DFT results

We ran HSE06 with spin-orbit coupling on Rb₄Sr₃Bi(CO₃)₄SF₃ (#25) and found that its HSE06 spin splitting at the conduction band minimum is 648 meV, its HSE06 k-linear spin-splitting coefficient at the CBM is 7.15 eV Å, its Rashba contribution to the spin texture at the conduction band edge (HSE06) is 50 %, its proportion of conduction band edge spin polarization along one axis, HSE06 hybrid functional is 100 %, its HSE06-calculated overall uniaxial share of spin polarisation at the conduction band edge is 100 % and its difference between the minimum direct gap and the fundamental gap (HSE06+SOC) is 0.04 eV.